First-principles data

| Formula | Space group | Functional | Remark | Net magnetic moment [μB per formula unit] |
|---|---|---|---|---|
| LaMgB5O10 | P21/c | r²SCAN | - | 0.00 |
| NdBiOS$_2$ | P4/nmm, tetragonal | r²SCAN | 4f moments left out | 0.00 |
| lithium gadolinium platinum telluride (Li$_3$Gd$_5$Pt$_3$Te$_9$) | P31m, trigonal | r2SCAN+rVV10 | the magnetic order is undecided | 21.0 |
| ScB$_3$O$_6$ | P6$_3$/m, hexagonal | r²SCAN | - | 0.00 |
| potassium iron chromium telluride (KFeCr$_2$Te$_3$) | P2$_1$/m, monoclinic | GGA-PBE | - | 0.00 |
| KLi$_2$SbTe$_4$ | I-42m, tetragonal | r2SCAN+rVV10 | - | 0.00 |
| SiH$_2$F$_2$ | Amm2, orthorhombic | optB86b-vdW | - | 0.00 |
| SrTiF6 | R-3m | r²SCAN | - | 0.00 |